Compound  Space group  Case  Theory  Remark  Result
triclinic CsCa(N3)3·H2O  P-1  electrons in the conduction band  r2SCAN + SOC  -  peak relaxation-time-normalized power factor at 300 K 8.5 ×10¹⁰ W/(m K² s); peak relaxation-time-normalized power factor at 600 K 12 ×10¹⁰ W/(m K² s); peak relaxation-time-normalized power factor at 900 K 13 ×10¹⁰ W/(m K² s)
alpha-Hg2MoO4  C2/c  holes  HSE06 + SOC  -  peak relaxation-time-normalized power factor at 300 K 12 ×10¹⁰ W/(m K² s); peak relaxation-time-normalized power factor at 600 K 29 ×10¹⁰ W/(m K² s); peak relaxation-time-normalized power factor at 900 K 39 ×10¹⁰ W/(m K² s)
LaTaON2  Fmmm  holes  HSE06 + SOC  -  peak relaxation-time-normalized power factor at 300 K 14 ×10¹⁰ W/(m K² s); peak relaxation-time-normalized power factor at 600 K 37 ×10¹⁰ W/(m K² s); peak relaxation-time-normalized power factor at 900 K 66 ×10¹⁰ W/(m K² s)
monoclinic Ag3HfF7  Cm  electrons in the conduction band  HSE06 + SOC  -  peak relaxation-time-normalized power factor at 300 K 3.4 ×10¹⁰ W/(m K² s); peak relaxation-time-normalized power factor at 600 K 9.4 ×10¹⁰ W/(m K² s); peak relaxation-time-normalized power factor at 900 K 17 ×10¹⁰ W/(m K² s)
tetragonal Be2SnGeAs4  I-4  p-type carriers  HSE06 + SOC  -  peak thermoelectric power factor per relaxation time at 300 K for a thermopower magnitude of 100 μV/K or more 5.8 ×10¹⁰ W/(m K² s); peak thermoelectric power factor per relaxation time at 600 K for a thermopower magnitude of 100 μV/K or more 24 ×10¹⁰ W/(m K² s); peak thermoelectric power factor per relaxation time at 900 K for a thermopower magnitude of 100 μV/K or more 51 ×10¹⁰ W/(m K² s)
hexagonal perovskite Ba5Nb4O15  -  p-type carriers  HSE06 + SOC  -  peak relaxation-time-normalized power factor at 300 K 15 ×10¹⁰ W/(m K² s); peak relaxation-time-normalized power factor at 600 K 23 ×10¹⁰ W/(m K² s); peak relaxation-time-normalized power factor at 900 K 25 ×10¹⁰ W/(m K² s)
antiperovskite Ba3SnO  -  electrons in the conduction band  r2SCAN + SOC  The undoped crystal's own electrons and holes change the coefficient by 10 μV/K or more up to 10¹⁹ per cm³ at 300 K, up to 10²⁰ at 600 K and up to 10²⁰ at 900 K, and the second set's often at heavier doping and lower temperature too. Those values, of which some even have their sign reversed, hang on the overlap, and on giving electrons and holes the same relaxation time. r2SCAN can close a real gap. HSE06 gives these bands a gap of 0.04 eV  peak thermoelectric power factor per relaxation time at 300 K for a thermopower magnitude of 100 μV/K or more 4.6 ×10¹⁰ W/(m K² s); peak thermoelectric power factor per relaxation time at 600 K for a thermopower magnitude of 100 μV/K or more 15 ×10¹⁰ W/(m K² s)
orthorhombic Au2SnS3  Cmc21  electrons in the conduction band  HSE06 + SOC  -  peak relaxation-time-normalized power factor at 300 K 12 ×10¹⁰ W/(m K² s); peak relaxation-time-normalized power factor at 600 K 27 ×10¹⁰ W/(m K² s); peak relaxation-time-normalized power factor at 900 K 36 ×10¹⁰ W/(m K² s)